Computed values

triclinic C7H7Cl2CuN7 (space group P-1, No. 2) was studied in r2SCAN+D3(BJ), where its magnetic moment equals 0.04 μB/atom.
triclinic PdIn16Nb15O48 (space group P1, No. 1) was studied in r2SCAN+rVV10, where its magnetic moment equals 0.00 μB/atom.
tetragonal Cs2CuFeBr6 (space group I4/mmm, No. 139) was studied in r2SCAN+U+rVV10, where its magnetic moment equals 0.00 μB/atom.
rhombohedral Ag2TcI6 (space group R-3, No. 148) was studied in r2SCAN+rVV10, where its magnetic moment equals 0.00 μB/atom.
Within r2SCAN+rVV10, monoclinic Tl2IrBr2Cl4 (space group C2/m, No. 12) is found to have a magnetic moment of 0.11 μB/atom.
trigonal Pd4Au6Po4Te7 (space group P-3m1, No. 164) was studied in r2SCAN+rVV10, where its magnetic moment equals 0.00 μB/atom.
orthorhombic NaInSnO4 (space group Pmc21, No. 26) was studied in r2SCAN+rVV10, where its magnetic moment equals 0.00 μB/atom.
Within HSE06, the (100) surface of BaMn2Ge2 (space group I4/mmm) (4.0 Å film) is found to have a magnetic moment of 1.60 μB/atom.
Within r2SCAN, Y3Ru4Ga4 (space group Immm) is found to have a magnetic moment of 0.15 μB/atom.
rhombohedral Ni3Pt7 (space group R-3m, No. 166) was studied in r2SCAN (remark: the magnetic order is undecided), where its magnetic moment equals 0.41 μB/atom.
orthorhombic VFe2Ir5 (space group Fmm2, No. 42) was studied in r2SCAN, where its magnetic moment equals 0.00 μB/atom.
rhombohedral In6AsO12 (space group R-3, No. 148) was studied in r2SCAN, where its magnetic moment equals 0.05 μB/atom.
Within r2SCAN, hexagonal ScTi3Ni12 (space group P-6m2, No. 187) is found to have a magnetic moment of 0.00 μB/atom.
Within rev-vdW-DF2, BaCu (space group P63/mmc) is found to have a magnetic moment of 0.00 μB/atom.
Within r2SCAN, rhombohedral MgCo4Ga3 (space group R-3m, No. 166) is found to have a magnetic moment of 0.00 μB/atom.
trigonal CrMnAl (space group P3m1, No. 156) was studied in r2SCAN, where its magnetic moment equals 0.00 μB/atom.